Calculated properties

compound  space group  functional  flatness of the equilibrium shape  elongation of the equilibrium shape  formation energy of a 5 nm particle [eV per atom]
ReTeS  F-43m  r²SCAN+rVV10  1  1  -0.294